DFT results

hexagonal YZnSi (P63/mmc)
functional: r²SCAN
cell volume (Z = 4): 234.4 Å³
volume per atom: 19.53 Å³

rhombohedral CdZnS2 (R3m)
functional: Stillinger-Weber (force field)
cell volume (hexagonal axes, 12 atoms): 265.8 Å³

Sn7Ga2O6 (C2/m)
functional: PET-OMat-S (machine-learned potential)
cell volume: 555.2 Å³
number of atoms in the cell: 30
volume per atom: 18.51 Å³

rhombohedral YSbSi2Se6 (R3)
functional: rev-vdW-DF2
cell volume (hexagonal axes, Z = 3): 797.4 Å³

trigonal Nd2CN2O2 (P-3m1)
functional: SevenNet-l3i5 (machine-learned potential)
cell volume (7 atoms): 111.4 Å³

trigonal Ti2TaC3 (P-3m1)
functional: r²SCAN
cell volume (6 atoms): 62.92 Å³
volume per atom: 10.49 Å³

monoclinic CoFeBr6 (C2/m)
functional: r²SCAN+U+rVV10
cell volume (16 atoms): 446.7 Å³

monoclinic CrMnSe4 (P2/m)
functional: rVV10
cell volume (Z = 1): 126.1 Å³
volume per atom: 21.01 Å³

tetragonal TaAs2 (I4/mmm)
functional: r²SCAN
cell volume (6 atoms): 99.77 Å³

triclinic SiO2 (P1)
functional: rigid-ion Morse (force field)
cell volume (12 atoms): 214.2 Å³

orthorhombic CaCo5Si3 (Cmcm)
functional: r²SCAN
cell volume: 492.8 Å³
number of formula units Z: 4
volume per atom: 13.69 Å³

InCuS (R-3m)
functional: PET-OMat-S (machine-learned potential)
cell volume (hexagonal axes): 849.5 Å³
number of formula units Z: 12

orthorhombic ThB (Cmcm)
functional: r²SCAN
cell volume (Z = 4): 165.4 Å³

tetragonal Fe4MnCoPt4Ni2 (P4mm)
functional: HSE06
remark: doubtful: the cell isn't fully relaxed
cell volume: 164.9 Å³
number of formula units Z: 1

trigonal WFeP8 (P-31c)
functional: r²SCAN
cell volume (20 atoms): 287.6 Å³

orthorhombic WMoO6 (Pmc21)
functional: rev-vdW-DF2
cell volume: 203.7 Å³
number of formula units Z: 2